With SG4, we obtain for Pt8 Se1 Te7 (space group R3m, rhombohedral) (remark: doubtful: it includes the strain energy of another functional's geometry) a formation energy referenced to the R-3m phases of PtTe and PtSe of 1.672 meV atom⁻¹.